| Compound | Symmetry | Theory | Result | experiment |
|---|---|---|---|---|
| Ge₂LaMgMn | I4̄m2, no. 119 | r²SCAN + SOC | hardness parameter κ 0.83; theoretical (BH)_max 32 kJ/m³; magnetic polarization J (spin only) 0.40 T | - |
| Pd₂Pt₃Rh₂ | C2/m, no. 12 | r²SCAN + SOC | hardness parameter κ 2.70; theoretical (BH)_max 33 kJ/m³; magnetic polarization J (spin only) 0.41 T | - |
| CoFe₂ | P4/mmm, no. 123 | r²SCAN + SOC | hardness parameter κ 0.13; magnetic polarization J (spin only) 2.49 T | CoFe2 (phase not stated): saturation magnetisation = 2.43 T (298 K, saturation induction, approximate composition) |